Calculated properties

Within r2SCAN, PdAuAgSn [I-4m2] is found to have a unit cell volume of 142.2 Å³ and a number of formula units Z of 2.

Within r2SCAN, ScCdLaO4 [Pnma] is found to have a unit cell volume (Z = 4) of 372.4 Å³.

Within r2SCAN, Nb4K4B7AsO24 [P1] is found to have a unit cell volume of 548.4 Å³, a number of formula units Z of 1 and a volume per atom of 13.71 Å³.

Within r2SCAN, Al2Co3FeTa2 [P-4m2] is found to have a unit cell volume (8 atoms) of 103.1 Å³.

Within PBE, WAl3N4 [P2/m] is found to have a unit cell volume (8 atoms) of 73.71 Å³.

TaFe2 [P63/mmc] was studied in LDA, where its unit cell volume (Z = 4) equals 143.6 Å³.

PbSn4GeSi2 [Cm] was studied in MACE-MPA-0 (machine-learned potential), where its unit cell volume equals 478.7 Å³ and its number of formula units Z equals 2.

Ti3Sb [Cmcm] was studied in LDA, where its unit cell volume equals 265.3 Å³ and its number of formula units Z equals 4.

Within r2SCAN+rVV10, CdAg2Br4 [I-4] is found to have a unit cell volume (14 atoms) of 420.1 Å³.

InLiK2Sb2 [Ibam] was studied in PBE, where its unit cell volume equals 787.4 Å³ and its number of formula units Z equals 4.

SrPdAuZn [R3m] was studied in r2SCAN, where its unit cell volume (hexagonal axes) equals 271.4 Å³ and its number of atoms in the cell equals 12.

MoPt [Pmma] was studied in r2SCAN, where its unit cell volume (4 atoms) equals 60.68 Å³.

CaEuO2H2Cl2 [P3m1] was studied in r2SCAN, where its unit cell volume (Z = 1) equals 135.2 Å³ and its volume per atom equals 16.90 Å³.

Within revTPSS, ReRa2AgO6 [Fm-3m] is found to have a unit cell volume (40 atoms) of 622.1 Å³ and a volume per atom of 15.55 Å³.

Al4PAs3 [R3m] was studied in PBEsol, where its unit cell volume (hexagonal axes) equals 534.8 Å³ and its number of formula units Z equals 3.

Within RPBE, BiSeI [Pnma] (remark: it relaxed far from the starting structure) is found to have a unit cell volume (12 atoms) of 643.0 Å³ and a volume per atom of 53.58 Å³.

WTa [P2/m] was studied in PBE, where its unit cell volume equals 102.3 Å³ and its number of formula units Z equals 3.

Ag2Pd2Hf [Cmmm] was studied in PBEsol, where its unit cell volume equals 325.0 Å³ and its number of atoms in the cell equals 20.

Within r2SCAN, Ta3N5 [Cmcm] is found to have a unit cell volume of 411.1 Å³ and a number of atoms in the cell of 32.

Within r2SCAN+rVV10, TlHBr2 [I4/mcm] is found to have a unit cell volume of 429.1 Å³ and a number of formula units Z of 4.

MnNb2B2 [P4/mbm] was studied in r2SCAN, where its unit cell volume equals 115.2 Å³ and its number of atoms in the cell equals 10.

In [I4/mmm] was studied in PBEsol, where its unit cell volume (2 atoms) equals 51.18 Å³.

Within PBEsol, AlGa4As4N [P1] is found to have a unit cell volume of 197.1 Å³, a number of formula units Z of 1 and a volume per atom of 19.71 Å³.

Within r2SCAN, Pd2Ba6O [P21/c] is found to have a unit cell volume (Z = 2) of 675.7 Å³.